formula  space group  system  functional  calculated bandgap bowing coefficient b [eV]
Cu2HgSiSe1.5S2.5  Pmn2_1, orthorhombic  random-alloy phase  DFT-HSE06  0.02